GGA-PBEsol predicts that a (11-20)-oriented slab of barium hexafluorotitanate (ca. 7 Å thick, outermost fluorine exchanged for chlorine) has a mean distance to the nearest neighbour of 2.084 Å, a height between the outermost atoms of 7.516 Å and a distance from a replaced site to the nearest atom of the rest of the film of 2.277 Å.

r²SCAN predicts that Ti3 W1 in Cmcm has a mean Bader charge (Ti) of 0.74 e and a mean Bader charge (W) of -2.22 e.

r2SCAN+rVV10 gives Li3VSe2S2 in Cmm2 an energy above hull of 75 meV/atom, a cohesive energy of 3.82 eV/atom and a density of 2.29 g/cm³.

r2SCAN+rVV10 gives Ir1 S6 Sb3 in P2_1/m a nearest neighbours (Ir–S) of 2.36 Å and a nearest neighbours (Sb–S) of 2.46 Å.

r2SCAN+U predicts that Mg6 Mn1 O8 V1 in P4/mmm (600 K) has a cubic forces at classical thermal displacements percent of harmonic of 19 and a four phonon percent of heat carrying phonons scattering of 14.

r²SCAN predicts that Mo2GaC in R3m has a volume of 13 Å³/atom.

r²SCAN predicts that Ge2 Nd1 Rh2 in I4/mmm has a bulk modulus of 135 GPa.

r²SCAN gives Hf1 N4 Y3 in Cmmm a rms displacement at 298 K (Y, a) of 0.055 Å, a rms displacement at 298 K (Y, b) of 0.055 Å, a rms displacement at 298 K (Y, c) of 0.054 Å, a rms displacement at 298 K (Hf, a) of 0.056 Å, a rms displacement at 298 K (Hf, b) of 0.056 Å and a rms displacement at 298 K (Hf, c) of 0.060 Å.

HSE predicts that BiScS3 in P21/m has a calculated smallest direct gap of 2.398 eV.

r2SCAN+rVV10 predicts that Ba6 Br3 Rh1 S2 in C2/m has an energy above hull of 16 meV/atom, a cohesive energy of 4.31 eV/atom and a density of 4.87 g/cm³.

HSE predicts that Ag1 Cu2 S4 Ti1 in I-42m has a sizes of the largest moments within atomic spheres (Cu) of 0.17 μB and a sizes of the largest moments within atomic spheres (S) of 0.11 μB.

r2SCAN+rVV10 predicts that Hg2 Mg1 Te3 in Cc has a lattice thermal conductivity along a at 300 K by the Boltzmann equation in r2SCAN of 0.43 W/(m K), a lattice thermal conductivity along b at 300 K by the Boltzmann equation in r2SCAN of 0.40 W/(m K), a lattice thermal conductivity along c at 300 K by the Boltzmann equation in r2SCAN of 0.49 W/(m K), a free path beyond which half of the heat is carried at 300 K by the Boltzmann equation in r2SCAN of 26.5 nm, a mean lattice thermal conductivity with one isotope of each element at 300 K by the Boltzmann equation in r2SCAN of 0.44 W/(m K) and a share of the heat-carrying phonons' scattering that is by four-phonon collisions at 300 K by the Boltzmann equation in r2SCAN of 36.0 %.

Measurements on Ag2 S4 Si1 Zn1 (Pc) find an optical gap of 3.28 eV. r²SCAN gives Ag2 S4 Si1 Zn1 in Pmn2_1 a calculated least direct gap of 1.85 eV.

r²SCAN predicts that K2BC3N3 in Fdd2 has a nearest neighbours (C–N) of 1.18 Å, a nearest neighbours (B–C) of 1.50 Å and a nearest neighbours (K–N) of 2.86 Å.

r²SCAN predicts that Nb1 Pd1 Pt1 in Cmcm has a volume of 16 Å³/atom.

r²SCAN predicts that La4Zn in I4/mmm has an interband ε2 (0.5 eV) of 41, an interband ε2 (0.75 eV) of 38, an interband ε2 (1 eV) of 36, an interband ε2 (1.25 eV) of 40, an interband ε2 (1.5 eV) of 35 and an interband ε2 (2 eV) of 23.

HSE predicts that F6 Mn1 Rb2 V1 in Fm-3m has a lowest optical phonon at the zone centre (negative if imaginary) of 91.82 cm⁻¹.

r2SCAN+rVV10 gives Br3 H1 I4 K8 in R-3m an energy above hull of 26 meV/atom, a cohesive energy of 2.85 eV/atom, a density of 2.92 g/cm³ and a formation energy with spin-orbit coupling of -1.593 eV/atom.

r²SCAN predicts that Ho1 O6 Sr2 Ta1 in P2_1/c has a bulk over shear modulus of 1.85, a longitudinal sound speed of 6.00 km/s, a transverse sound speed of 3.36 km/s, a mean sound speed of 3.74 km/s, a Debye temperature of 462 K and a minimum lattice thermal conductivity of 1.2 W/(m K).

r2SCAN with spin–orbit coupling gives conduction-band electrons in Al1 Na1 Si1 in P4/nmm (remark: The undoped crystal's own electrons and holes change the coefficient by 10 μV/K or more up to 10²⁰ per cm³ at 300 K, up to 10²⁰ at 600 K and up to 10²⁰ at 900 K, and the second set's often at heavier doping and lower temperature too. Those values, of which some even have their sign reversed, hang on the overlap, and on giving electrons and holes the same relaxation time. r2SCAN can close a real gap. HSE06 gives these bands no gap) a highest power factor over relaxation time (300 K) of 3.0 ×10¹⁰ W/(m K² s), a highest power factor over relaxation time (600 K) of 13 ×10¹⁰ W/(m K² s) and a highest power factor over relaxation time (900 K) of 26 ×10¹⁰ W/(m K² s).

r2SCAN+rVV10 gives Y4AgTe3 in Cmmm a mean Bader charge (Ag) of -2.04 e, a mean Bader charge (Y) of 1.66 e and a mean Bader charge (Te) of -1.53 e.

r²SCAN predicts that CaY2Ag6 in P6/mmm has a field gradient Vzz (Ag) of 9.99 ×10²¹ V/m² and a field gradient's asymmetry (Ag) of 0.63.

As measured, Ag on CdP2 has a Schottky barrier for electrons of 1.03 eV (single crystal, 2e+16 carriers per cm³, n-type, metal deposited in vacuum, cleaved surface). r2SCAN+rVV10 with HSE06 band edges gives the Ag(111) (Fm-3m)/CdP2(110) (Pna2_1) contact (remark: this method failed a lab check: a barrier's change between two metals on one substrate) an electron barrier of 1.08 eV and a hole barrier of 1.04 eV.

r2SCAN+rVV10 gives Pb3 Se5 Zn2 in R3m (-1% (0001) biaxial strain) a lowest optical phonon at the zone centre (negative if imaginary) of 20.57 cm⁻¹.

r²SCAN gives Am2 B1 I1 N2 in P2_1/m an energy above hull of 48 meV/atom, a cohesive energy of 4.92 eV/atom, a density of 8.02 g/cm³ and a formation energy with spin-orbit coupling of -1.274 eV/atom.

r2SCAN+rVV10 gives GeAsTe in Pnna (at 300 K) a median speed (heat carriers along the worst direction) of 0.83 km/s and a median lifetime (heat carriers along the worst direction) of 37 ps.

SCAN gives Fe6 Ge1 Si1 Sn1 in P-6 a volume of 13 Å³/atom.

PET-OMat-S (machine-learned potential) predicts that VCo4Ge6 in I-42m has an elastic constant C44 of 57.01 GPa, a Poisson's ratio (Hill average) of 0.318, a longitudinal speed of sound in a polycrystal of 5.418 km/s, a transverse speed of sound in a polycrystal of 2.798 km/s and an elastic Debye temperature of 381.1 K.

r²SCAN gives Hf1 Pd2 Ti3 in P4mm a unscreened plasma energy of free electrons of 4.23 eV, a least unscreened plasma energy over polarisations of 3.42 eV, a lowest plasmon of 12.39 eV, a plasmonic quality −ε1/ε2 at 633 nm of 0.33, a sunlight absorbed by an opaque piece of 39 % and a daylight through a 10 nm film of 20 %.

r²SCAN predicts that BaGeP2 in I-42d has a formation energy of -0.7 eV/atom.

r²SCAN predicts that Ti5TaIr2 in P-4m2 has a nearest neighbours (Ti–Ta) of 2.50 Å, a nearest neighbours (Ti–Ti) of 2.51 Å and a nearest neighbours (Ti–Ir) of 2.80 Å.

r²SCAN gives Fe1 N1 Ni2 Zn1 in P4/mmm a colour CIELAB (L*) of 70, a colour CIELAB (a*) of 3, a colour CIELAB (b*) of 5 and a colour CIELAB (C*) of 6.